DFT results

Q: What does PET-MAD-S 1.6 (machine-learned potential) give for BaScSiF (P4/nmm)?
A: The unit cell volume is 203.9 Å³, the number of atoms in the cell is 8 and the volume per atom is 25.49 Å³.

Task: estimate the PBEsol result for Li2PdPbO4 (I-4m2).
Answer: unit cell volume (16 atoms) 176.5 Å³

Q: What does rev-vdW-DF2 give for TiS3 (P21/m)?
A: The unit cell volume (Z = 2) is 146.7 Å³.

Task: estimate the PBEsol+D3(BJ) result for InAl2BN4 (P-42m).
Answer: unit cell volume 81.20 Å³, number of formula units Z 1 and volume per atom 10.15 Å³

Q: What does PBEsol give for CrCl2 (Pnn2)?
A: The unit cell volume is 127.5 Å³ and the number of formula units Z is 2.

Q: What does LDA give for AgInSeS (I212121)?
A: The unit cell volume is 398.1 Å³, the number of formula units Z is 4 and the volume per atom is 24.88 Å³.

Task: estimate the HSE06 result for Sn2As3P (Cm).
Answer: unit cell volume (12 atoms) 332.6 Å³

Q: What does r²SCAN+rVV10 give for NiAlAsSe (Pmmn)?
A: The unit cell volume is 167.6 Å³ and the number of atoms in the cell is 8.

Task: estimate the PBEsol result for CuBiS2 (Pnma).
Answer: unit cell volume (16 atoms) 340.4 Å³

Q: What does rVV10 give for GaB2N3 (R32)?
A: The unit cell volume (hexagonal axes) is 398.3 Å³ and the number of formula units Z is 6.

Task: estimate the MACE-MPA-0 (machine-learned potential) result for Ni2CuSn4 (R-3m).
Answer: unit cell volume (hexagonal axes, 21 atoms) 407.0 Å³

Task: estimate the r²SCAN result for Rb2NaHoF6 (I4/m).
Answer: unit cell volume 341.0 Å³ and number of atoms in the cell 20